Computed values

CHGNet 0.3.0 (machine-learned potential) predicts that Pd3Sn (I4/mmm) (remark: doubtful: it relaxed to a cell whose proportions differ from the given one's by over 8%) has a unit-cell volume (Z = 2) of 131.5 Å³ and a volume per atom of 16.44 Å³. PET-MAD-S 1.6 (machine-learned potential) predicts that wurtzite zinc(II) oxide has a unit-cell volume (Z = 2) of 47.21 Å³ and a volume per atom of 11.80 Å³. DFT-r2SCAN gives ordered Ge0.875Si0.125 (P-43m) a unit-cell volume of 179.4 Å³ and a number of atoms in the cell of 8. DFT-r2SCAN gives AmH6Ir (R-3m) a unit-cell volume (hexagonal axes, 24 atoms) of 211.0 Å³. DFT-r2SCAN gives InNaO6Se2 (Pnma) a unit-cell volume (40 atoms) of 581.6 Å³. DFT-r2SCAN predicts that HfNTi3 (C2/m) has a unit-cell volume (20 atoms) of 310.4 Å³. DFT-PBE gives Al2Ca2H2Yb (I4/mmm) a unit-cell volume of 281.5 Å³, a number of formula units Z of 2 and a volume per atom of 20.11 Å³. DFT-PBEsol predicts that BSb (P63mc) has a unit-cell volume of 71.47 Å³ and a number of formula units Z of 2. MACE-MPA-0 (machine-learned potential) gives AlCo3Nb2 (P63/mmc) a unit-cell volume of 158.4 Å³ and a number of formula units Z of 2. DFT-r2SCAN gives B4MgTi (P6/mmm) a unit-cell volume of 54.42 Å³ and a number of atoms in the cell of 6. DFT-r2SCAN predicts that platinum diselenide (Fd-3m) has a unit-cell volume of 1147 Å³ and a number of formula units Z of 16. PET-OMat-S (machine-learned potential) gives Co2Fe (P-6m2) a unit-cell volume (Z = 2) of 60.05 Å³. MACE-MPA-0 (machine-learned potential) predicts that Cu3LaLuSc (I4/mmm) has a unit-cell volume (24 atoms) of 489.0 Å³. DFT-r2SCAN gives Fe6MgSn6 (Immm) a unit-cell volume of 448.5 Å³, a number of atoms in the cell of 26 and a volume per atom of 17.25 Å³. DFT-r2SCAN predicts that Ir2LaTi2 (I4/mmm) has a unit-cell volume (Z = 2) of 200.4 Å³ and a volume per atom of 20.04 Å³. r2SCAN+U gives O8P2Rb2V (P-1) a unit-cell volume of 202.4 Å³, a number of formula units Z of 1 and a volume per atom of 15.57 Å³.